DD-r2SCANH with spin-orbit coupling gives IrMgS<sub>3</sub>Sb in P2<sub>1</sub> an excess of the smallest direct bandgap over the fundamental bandgap at the DD-r2SCANH level of 0.00 eV.
DD-r2SCANH with spin-orbit coupling gives Ga<sub>3</sub>Mo<sub>4</sub>SSe<sub>10</sub> in P3 an excess of the smallest direct bandgap over the fundamental bandgap at the DD-r2SCANH level of 0.25 eV.
DD-r2SCANH with spin-orbit coupling predicts that 3R-S<sub>2</sub>W has an excess of the smallest direct bandgap over the fundamental bandgap at the DD-r2SCANH level of 0.58 eV.
DD-r2SCANH with spin-orbit coupling predicts that As<sub>2</sub>CuGa<sub>3</sub>Se<sub>2</sub> in P-4m2 has an excess of the smallest direct bandgap over the fundamental bandgap at the DD-r2SCANH level of 0.00 eV.
DD-r2SCANH with spin-orbit coupling gives half-Heusler TiPtGe in F-43m an excess of the smallest direct bandgap over the fundamental bandgap at the DD-r2SCANH level of 0.94 eV.
DD-r2SCANH with spin-orbit coupling predicts that AlBeP<sub>3</sub>Sn in Imm2 has an excess of the smallest direct bandgap over the fundamental bandgap at the DD-r2SCANH level of 0.21 eV.
DD-r2SCANH with spin-orbit coupling predicts that AuGaI<sub>4</sub> in I-4 has an excess of the smallest direct bandgap over the fundamental bandgap at the DD-r2SCANH level of 0.00 eV.
DD-r2SCANH predicts that CaO<sub>6</sub>V<sub>2</sub> in P-3 has an excess of the smallest direct bandgap over the fundamental bandgap at the DD-r2SCANH level of 0.09 eV.